[DFT-r2SCAN] RhSn2 in I4/mcm, at 600 K (remark: metallic, and in good metals electrons carry most of the heat; by r2SCAN, their part is 39 W/(m K) at 300 K; the lattice part leaves out scattering by electrons, so may be too high): lattice component of thermal conductivity (κ_l) = 1.2 W/(m K), isotopically pure lattice thermal conductivity = 1.2 W/(m K), lattice thermal conductivity of a polycrystal with 100 nm grains = 1.1 W/(m K), lattice thermal diffusivity = 0.58 mm²/s, constant-volume volumetric heat capacity ρc_v = 2.09 MJ/(m³ K), heat-capacity-weighted phonon–phonon linewidth in per cent of frequency = 7.9